Computed values

crystal  space group  theory  clamped-ion permittivity ε∞ computed with the r2SCAN functional  experiment
Cd₅GaGe₃Li₇O₁₆  P1, triclinic  r2SCAN meta-GGA  3.47  -
Ag₄F₅Na  I4/mmm, tetragonal  r2SCAN meta-GGA  3.71  -
zircon-type ZrSiO₄  -  r2SCAN meta-GGA  3.88  electronic permittivity 3.84 (zircon, above 10^12 Hz)
bismuth magnesium titanate  R3, rhombohedral  r2SCAN meta-GGA  5.77  -
ordered AlSb₀.₅As₀.₅  P4̄m2, tetragonal  r2SCAN meta-GGA  9.36  -
tetragonal lanthanum orthovanadate  -  r2SCAN meta-GGA  3.91  -